DFT results

DFT (r2SCAN) predicts that Cs₇NaSi₈ in #205 has a cell volume V of 2492 Å³ and a number of formula units Z of 4.
DFT (LDA) predicts that Nb₃Au₂ in #139 has a volume of the unit cell of 170.8 Å³, a number of atoms in the cell of 10 and a volume per atom of 17.08 Å³.
HISS+SOC predicts that Ta4Ge3Sn in Pm has a unit cell volume of 150.7 Å³ and a number of formula units Z of 1.
DFT (r2SCAN) gives Pt₄Ag₄Cd in #139 a cell volume (18 atoms) of 295.4 Å³.